Simulation summary

Ba8RhPd5 (space group I-4), neutral Rh vacancy, Rh-rich
functional: r2SCAN meta-GGA
unrelaxed formation energy: 0.49 eV
change of net moment: 0.0 μB

TlSe-type KInS$_{2}$ (space group I4/mcm, tetragonal)
functional: TASK
remark: doubtful
mean electron mass: 0.42 m_e

BaICl (space group Pnma, orthorhombic)
functional: r2SCAN+rVV10 shifted to the HSE06 gap
refractive index at 589 nm (along a): 1.99
refractive index at 589 nm (along b): 2.00
refractive index at 589 nm (along c): 1.98

Na2PbCoO4 (sodium lead cobalt oxide) (space group I-4, No. 82)
functional: r2SCAN+U
energy above hull: 145 meV/atom
density: 5.44 g/cm³
formation energy with spin-orbit coupling: -1.350 eV/atom

Fe$_{6}$B$_{2}$P (space group Immm, orthorhombic)
functional: r2SCAN meta-GGA
volume: 9.9 Å³/atom

Rb$_{2}$GeOTeSe (space group C2/m, monoclinic)
functional: r2SCAN+rVV10
mean Bader basin volume (Rb): 30.4 Å³
mean Bader basin volume (Ge): 14.4 Å³
mean Bader basin volume (O): 20.8 Å³
mean Bader basin volume (Te): 52.6 Å³
mean Bader basin volume (Se): 44.1 Å³

AgNiP$_{4}$O$_{12}$ (space group C2/c, monoclinic)
functional: r2SCAN+U
energy above hull: 3 meV/atom
density: 3.58 g/cm³

ZnSiO$_{3}$ ilmenite, platinum incorporated on the zinc sublattice, Pt doping level: 25%
functional: HSE06 hybrid DFT
computed widest gap near the Fermi level: 3.094 eV
computed gap between filled and empty levels: 3.094 eV
net spin moment of the cell: 2 μB
largest spin moment on one atom: 1.318 μB

GeSb$_{2}$Se$_{7}$ (space group P$\bar{1}$, triclinic)
functional: r2SCAN+rVV10
energy of formation: -0.20 eV/atom

MgCu4Zn8 (space group I4/mmm)
functional: r2SCAN meta-GGA
remark: metallic, and in good metals electrons carry most of the heat
bulk over shear modulus: 2.15
longitudinal sound speed: 4.86 km/s
transverse sound speed: 2.61 km/s
mean sound speed: 2.91 km/s
Debye temperature: 361 K
minimum lattice thermal conductivity: 0.97 W/(m K)

TcCl4 (space group Pbca)
functional: r2SCAN+rVV10
computed band gap: 1.59 eV

Rh$_{7}$In$_{3}$ intermetallic (space group C2/m, monoclinic)
functional: r2SCAN meta-GGA
permittivity at 633 nm (ε1): -12
permittivity at 633 nm (ε2): 24